Formula & Symmetry & Functional & Unit cell volume [Å³] & Number of formula units Z \\
\hline
Mg4HfTiO8 & P-1 & r2SCAN & 169.5 & 1 \\